Simulation summary

r2SCAN shifted to the HSE06 gap gives monoclinic Ba2GeO4 (barium orthogermanate) (space group P2_1/c, monoclinic) an energy at which direct absorption first reaches 1 per micrometre of 5.57 eV, a theoretical offset of the absorption onset above the band gap of 0.40 eV, an energy at which direct absorption first reaches 10 per micrometre of 6.31 eV, a direct optical absorption coefficient α at λ = 589 nm of 0.00 per μm and an ideal solar conversion efficiency of a 0.5 micron thick PV cell without phonon-assisted absorption of 0.0 %.

DFT-r2SCAN predicts that monoclinic CuScSe2 (space group C2/m, monoclinic) has a mean atoms-in-molecules (AIM) charge on Cu of 0.43 e, a mean atoms-in-molecules (AIM) charge on Sc of 1.77 e and a mean atoms-in-molecules (AIM) charge on Se of -1.10 e.

DFT-HSE06 predicts that trigonal F6MgMn (space group P-31c, trigonal) has a max. abs. magnetic moment per Mn atom (within atomic spheres) of 2.52 Bohr magnetons.

r2SCAN+U gives AgMnSbO4F2 (space group P21/c) a ρ of 5.85 g/cc and a formation energy ΔEcp relative to the most competing phases of 14 meV/atom.

Measurements on unstrained MgSe (zinc blende, F-43m) find a band gap of 4.05 eV (300 K). DFT-PBEsol gives B4 magnesium selenide (-2.25% uniaxial deformation along [1-100]) a theoretical VBM–CBM gap of 2.5 eV.

HSE06+D3(BJ) predicts that a 2D sheet of monoclinic CrITe2 (space group C2/m, monoclinic) (1 monolayer) has a surface ionization energy of 5.7 eV.

r2SCAN+rVV10 and r2SCAN gives monoclinic Ca5SrTe6 (space group C2/m, monoclinic) a hole Fröhlich coupling constant of 1.29, an Eb (hole polaron) of 35 meV, a h⁺ polaron eff. mass of 0.71 m₀ and an average LO phonon energy of 26 meV.

v2-sregTM predicts that Ga3Al2N4P (space group R3m) (+1% biaxial strain in the (10-10) plane, other dimensions held) has a N(E) within ~0.2 eV of EF of 0.069 states/eV per atom.

r2SCAN+rVV10 with HSE06 band edges gives a tungsten-on-selenium antisite defect (WSe) in 3R-tungsten diselenide (space group R3m, rhombohedral) (3a (0, 0, 0.42), allowed μi giving the lowest defect ΔHf) a defect formation energy of the +2 charge state for EF at the valence band edge of 4.37 eV, a defect formation energy of the +1 charge state for EF at the valence band edge of 4.50 eV, a defect formation energy of the 0 charge state for EF at the valence band edge of 5.15 eV, a defect formation energy of the -1 charge state for EF at the valence band edge of 6.18 eV and a defect formation energy of the -2 charge state for EF at the valence band edge of 7.88 eV.

r2SCAN+rVV10 predicts that monoclinic Cl3La2O (space group C2/m, monoclinic) has a mean atoms-in-molecules (AIM) charge on La of 1.88 e, a mean atoms-in-molecules (AIM) charge on O of -1.38 e and a mean atoms-in-molecules (AIM) charge on Cl of -0.75 e.

r2SCAN+rVV10 gives monoclinic Nb2NiS4Se2 (space group C2/m, monoclinic) an elastic stiffness constant C11 of 39.0 GPa, an elastic stiffness constant C12 of 13.7 GPa, an elastic stiffness constant C13 of 21.7 GPa, an elastic stiffness constant C22 of 168 GPa, an elastic stiffness constant C23 of 26.8 GPa and an elastic stiffness constant C33 of 160 GPa.

r2SCAN with HSE06 band edges predicts that an oxygen vacancy (VO) in triclinic Ba10Bi7O30Sb3 (space group P-1, triclinic) (Wyckoff 2i, x = 0.37, y = 0.57, z = 0.12, growth conditions giving the defect its lowest formation energy) (remark: further charges may be stable) has an E_form (EF at midgap) of 0.82 eV.

r2SCAN+rVV10 predicts that rhombohedral ordered YTe0.75S0.25 (space group R-3m, rhombohedral) has an elastic stiffness constant C11 of 116 GPa, an elastic stiffness constant C12 of 43.7 GPa, an elastic stiffness constant C13 of 59.1 GPa, an elastic stiffness constant C33 of 102 GPa, an elastic stiffness constant C44 of 58.7 GPa and an elastic stiffness constant C14 of -27.8 GPa.

SCAN gives Y4S3O4 (space group Amm2) (at 1.5 GPa) a mh* (harmonic average over directions) of 0.907 m₀.

DFT-r2SCAN gives Ba4ZrO6 (space group R-3c) (at 300 K) a lattice thermal conductivity along the a axis within a single 100 nm grain of 1.4 W/(m K), a grain-interior phonon thermal conductivity parallel to b at 100 nm grain size of 1.4 W/(m K) and a phonon thermal conductivity in the c direction inside one 100 nm grain of 2.3 W/(m K).

PET-MAD-S 1.6 (machine-learned potential) predicts that trigonal Ba3S2Se (space group P-3m1, trigonal) (remark: without LO-TO splitting) has a top zone-centre optical mode of 233 cm^-1.

DFT-r2SCAN predicts that orthorhombic AuMg8Pt2 (space group Immm, orthorhombic) has a ΔHf of -0.6 eV atom⁻¹.

GLLB-SC predicts that PbMg3SeTe3 (space group P3m1) (on the lattice of HgMg3SeTe3) has a theoretical VBM–CBM gap of 2.6 eV.

r2SCAN shifted to the HSE06 gap predicts that rhombohedral BaNb2O11P2 (space group R-3m, rhombohedral) has an energy at which direct absorption first reaches 1 per micrometre of 3.79 eV, a theoretical offset of the absorption onset above the band gap of 0.28 eV, an energy at which direct absorption first reaches 10 per micrometre of 4.37 eV, a direct optical absorption coefficient α at λ = 589 nm of 0.00 per μm and an ideal solar conversion efficiency of a 0.5 micron thick PV cell without phonon-assisted absorption of 0.3 %.

DFT-r2SCAN predicts that YSi2NbO8 (space group I-4m2) has a mh* (harmonic average over directions) of 2.491 m₀, a Voigt–Reuss–Hill shear modulus of 99.36 GPa, a VRH Young's modulus of 258.0 GPa, a c11 of 399.0 GPa and a c12 of 58.54 GPa.

Experimentally, LiFeO2 (phase not stated) has a refractive index of 2.4 (at 589 nm) and a refractive index of 2.14 (at 589 nm). r2SCAN+U shifted to the HSE06 gap gives γ-lithium iron(III) oxide (space group I4_1/amd, tetragonal) an index of refraction at 589 nm for light polarized perpendicular to the c-axis of 2.32 and a refractive index nc at 589 nm of 2.19.

DFT-HSE06 predicts that orthorhombic ZnGa2S4 (zinc thiogallate) (space group Imma, orthorhombic) has a theoretical smallest direct gap of 0.61 eV.

DFT-r2SCAN predicts that orthorhombic BaGdLiO3 (space group Cmcm, orthorhombic) has an elastic stiffness constant C11 of 213 GPa, an elastic stiffness constant C12 of 50.7 GPa, an elastic stiffness constant C13 of 59.4 GPa, an elastic stiffness constant C22 of 142 GPa, an elastic stiffness constant C23 of 55.3 GPa and an elastic stiffness constant C33 of 181 GPa.

DFT-r2SCAN gives a neutral copper vacancy (VCu) in L12 Au3Cu (Cu-rich chemical potentials) a formation energy E_f of 0.3 eV.